DFT results

Task: estimate the DFT-r2SCAN result for magnesium germanium phosphide (space group P-4m2) (-1% uniaxial strain along [100]).
Answer: c 5.943 Å, ρ<sub>calc</sub> 3.031 g cm⁻³, mean nearest-neighbour (NN) spacing 2.387 Å, smallest first-neighbour distance of magnesium 2.493 Å, longest Mg–neighbour distance in the first coordination sphere 2.497 Å and ⟨ε<sub>⊥</sub>⟩ 0.197 %
When unstrained MgGeP2 (sphalerite, F-43m) is measured, the density is 2.92 g/cm³ (298 K, X-ray).

Q: What does DFT-HSE06 give for RbCaSbCl<sub>6</sub> (space group P312) (remark: doubtful: two programs disagree under PBEsol)?
A: The c is 7.213 Å.